Calculated properties

PtBe12 (I4/mmm) was studied in r²SCAN, where its plasma frequency equals 4.21 eV, its rms band velocity at the Fermi level equals 6.76 ×10⁵ m/s, its ρ_0λ product equals 19.7 ×10⁻¹⁶ Ω m², its ħω_p,min equals 3.67 eV, its largest intraband plasma frequency equals 5.11 eV and its resistivity scaling figure of merit ρλ for the best axis equals 13.4 ×10⁻¹⁶ Ω m².